| crystal | symmetry | system | functional | result |
|---|---|---|---|---|
| Sn6SiO8 | P63mc | holes | r2SCAN + SOC | Seebeck coefficient at 900 K (doping 1e+18 per cm³) 794 μV/K; Seebeck coefficient at 900 K (doping 1e+19 per cm³) 596 μV/K; Seebeck coefficient at 900 K (doping 1e+20 per cm³) 397 μV/K; Seebeck coefficient at 900 K (doping 1e+21 per cm³) 196 μV/K |
| tantalum vanadium fluoride (TaVF6) | R-3m | - | r2SCAN + SOC | spin magnetisation 0.18 T |
| Bi2O2(SO4) | C2/c | (20-1) slab, terminated by O over 2 O, from the bulk band edges | HSE06 | surface electron affinity 3.2 eV |
| LaPS | Pnma | - | r2SCAN | elastic constant (C11) 145 GPa; elastic constant (C12) 27.7 GPa; elastic constant (C13) 44.6 GPa; elastic constant (C22) 173 GPa; elastic constant (C23) 36.2 GPa; elastic constant (C33) 128 GPa |